DFT results

## LaRh2Zn3 [P6/mmm], -1% uniaxial strain along [1-100]
PBEsol+DMFT results
electronic specific heat coefficient: 8.190 mJ/(mol K²)

## Hf3RuZn2 [P4/mmm]
PBEsol+DMFT results
electronic specific heat coefficient: 4.458 mJ/(mol K²)

## Y2Ni2Si [Immm]
PBEsol+DMFT results
electronic specific heat coefficient: 9.520 mJ/(mol K²)

## YTiPt2 [P4/mmm], on the lattice of YHfPt2
PBEsol+DMFT results
electronic specific heat coefficient: 8.028 mJ/(mol K²)

## MgRh2CoC [P4/mmm]
PBEsol+DMFT results
electronic specific heat coefficient: 27.060 mJ/(mol K²)

## CoNi5In2 [I4/mmm]
PBEsol+DMFT results
electronic specific heat coefficient: 116.40 mJ/(mol K²)

## TaV2Ge6 [C222]
PBEsol+DMFT results
electronic specific heat coefficient: 18.360 mJ/(mol K²)

## Sn3TiS2Se3 [P3m1]
PBEsol+DMFT results
electronic specific heat coefficient: 9.792 mJ/(mol K²)

## Ti3Co3Pt2Al2 [C2/m]
PBEsol+DMFT results
electronic specific heat coefficient: 48.56 mJ/(mol K²)

## Ti2FeIr2CoAl2 [P-4m2]
PBEsol+DMFT results
electronic specific heat coefficient: 19.256 mJ/(mol K²)

## LaFeIrSi2 [F222], I-4m2 order
PBEsol+DMFT results
electronic specific heat coefficient: 6.955 mJ/(mol K²)

## CoNiPt2 [Pmmm], Pmmm order with 50% unlike pairs
PBEsol+DMFT results
electronic specific heat coefficient: 50.16 mJ/(mol K²)

## V3Mn2Fe [P4/mmm]
PBEsol+DMFT results
electronic specific heat coefficient: 28.866 mJ/(mol K²)

## TaNiGa(11-20) surface [P-6m2], 6.2 Å film
PBEsol+DMFT results
electronic specific heat coefficient: 8.124 mJ/(mol K²)

## TaNb2O6 [P42/mnm], (001) surface, 13.1 Å film
PBEsol+DMFT results
electronic specific heat coefficient: 15.687 mJ/(mol K²)

## Ti2CoPd2Si4 [P-3m1], +1.6% uniaxial strain along [11-20], other dimensions held
PBEsol+DMFT results
electronic specific heat coefficient: 19.539 mJ/(mol K²)